Simulation summary

* Sr2CuO3 [Immm, No. 71]: DFT-PBEsol conventional cell volume (12 atoms) 171.3 Å³, volume per atom 14.27 Å³